First-principles data

We ran DFT (PBEsol) on geikielite (MgTiO₃) and found that its formation energy is -3.03 eV per atom. In the lab, it shows a formation enthalpy of -1576.2 kJ/mol.
When famatinite Cu3SbS4 (I-42m) is calculated with r2SCAN meta-GGA, the plasma energy is 1.00 eV, the Fermi velocity vF (rms) is 2.42 ×10⁵ m/s, the bulk resistivity × electron mean free path is 124 ×10⁻¹⁶ Ω m², the smallest principal plasma frequency is 0.89 eV, the max. plasma freq. is 1.06 eV and the resistivity scaling figure of merit ρλ for the best axis is 116 ×10⁻¹⁶ Ω m².
We ran r²SCAN+rVV10 on CeSnAsN (R3̄m) and found that its ab-plane effective electron mass is 17 m₀ and its electron m* (∥ c) is 19 m₀.
We ran r²SCAN+rVV10 on Sr₂AlO₃H (I4mm) (biaxially strained by -1.5% in the (110) plane) and found that its volume per atom is 12.5 Å³ per atom.
We ran r²SCAN+rVV10 shifted to the HSE06 gap on KSb2 (C2/m) and found that its static index of refraction (electronic only) is 3.70, its high-frequency dielectric constant is 13.7, its refractive index at 589 nm is 4.39, its optical anisotropy Δn in the long-wavelength limit is 1.378, its birefringence Δn at 589 nm is 1.811 and its E_onset (direct absorption, α = 1/μm) is 1.20 eV.
When SrNi₂Si₃ (Cmcm) is calculated with r2SCAN meta-GGA, the ⟨V_Bader⟩(Sr) is 17.3 Å^3, the ⟨V_Bader⟩(Ni) is 13.0 Å^3 and the ⟨V_Bader⟩(Si) is 16.1 Å^3.
We ran DFT (PBEsol) on Be2Cd2STe3 (Pmm2) and found that its lowest zone-center optical phonon frequency (negative if imaginary) is 27.09 1/cm.
We ran HSE06+BSE on LiAcFeH₆ (P3m1) (uniaxial strain ε = -1.5% along [0001]) and found that its Eb^exc of the direct-exciton ground state is 0.652 eV.
When BaAg2Sn2 (C2/m) is calculated with r2SCAN meta-GGA, the volume-normalized absorption cross section of a small nanosphere in water (400–700 nm) is 19 μm²/μm³ and the volume-normalized absorption cross section of a small nanosphere in water (700–1350 nm) is 10 μm²/μm³.
When Ba(AsF6)2 (P1) is calculated with r²SCAN+rVV10, the vibrational Helmholtz energy A_vib at 50 K is 61 meV atom⁻¹, the vibrational Helmholtz energy A_vib at 100 K is 58 meV atom⁻¹, the vibrational Helmholtz energy A_vib at 200 K is 45 meV atom⁻¹, the vibrational Helmholtz energy A_vib at 298 K is 23 meV atom⁻¹, the vibrational Helmholtz energy A_vib at 600 K is -78 meV atom⁻¹ and the vibrational Helmholtz energy A_vib at 1000 K is -269 meV atom⁻¹.
We ran r2SCAN meta-GGA on InAl₂F₉ (P321) and found that its ⟨V_Bader⟩(In) is 11.6 Å^3, its ⟨V_Bader⟩(Al) is 3.0 Å^3 and its ⟨V_Bader⟩(F) is 14.2 Å^3.
We ran SCAN on a neutral silver vacancy defect (Vac_Ag) (site 1 of 2) in Ag₂CdSnS₄ (Pm) (32-atom supercell, referenced to the pure elements) (remark: doubtful: it includes the strain energy of another functional's geometry) and found that its defect formation enthalpy ΔHf is 0.97 eV.